How well do first-principles methods describe K2O2 (Cmce)?

### Heat capacity at 300 K
| source | value | notes |
|---|---|---|
| experiment | 110 J/(mol K) | heat capacity, 298 K |
| PBEsol, quasi-harmonic to first order, at constant pressure | 92 J/(K mol K2O2) | calculated |

### Density
| source | value | notes |
|---|---|---|
| experiment | 2.4 g/cm³ | - |
| r2SCAN | 2.44 g/cm³ | calculated |
| HSE06 | 2.39 g/cm³ | calculated |
| r²SCAN+rVV10 | 2.48 g/cm³ | calculated |
| PBE | 2.32 g/cm³ | calculated |